First-principles data

CoPd4NiSn2 (Amm2) / MACE-MPA-0 (machine-learned potential) / formation enthalpy: -0.28 eV atom⁻¹
Cs2 Sn1 Te6 Th2 (C2/m) / r²SCAN+rVV10 / formation energy relative to the convex hull: 14 meV atom⁻¹ / atomisation energy per atom: 4.22 eV atom⁻¹ / D_calc: 5.49 g/cm^3 / formation energy per atom including spin-orbit coupling: -1.242 eV atom⁻¹